{"formula": "TlCu₃S₂", "sg": "P2₁/c", "xc": "phonons at Γ and the response to a field (r²SCAN)", "relative permittivity εr (static, AMSET input)": 30.1, "effective polar phonon energy [meV]": 12}
{"formula": "BiSbTe₄", "sg": "Cm", "case": "temperature: 600, bands: hse06, carriers: electrons, doping: 19", "xc": "phonons at Γ and the response to a field (r²SCAN+rVV10)", "relative permittivity εr (static, AMSET input)": 79.9, "effective polar phonon energy [meV]": 11}